First-principles data

Task: estimate the HSE result for Ag$_3$PdF$_8$ [C222].
Answer: calculated gap of one spin 1.43 eV

Q: What does r2SCAN+SOC give for K$_4$Mg$_3$VF$_{12}$ [Im$\bar{3}$m]?
A: The orbital moments (spins along a, V) is -0.025 μB.

Task: estimate the r²SCAN result for LiBa$_2$LaBe$_2$(CO$_3$)$_6$ [C2].
Answer: calculated least direct gap 5.15 eV

Task: estimate the r²SCAN result for Li$_2$HfO$_3$ [C2/c].
Answer: electrons per atom (filled shells, Hf 5d) 1.8, band centre from the valence band top (filled shells, Hf 5d) -2.93 eV, electrons per atom (filled shells, O 2p) 5.1 and band centre from the valence band top (filled shells, O 2p) -1.82 eV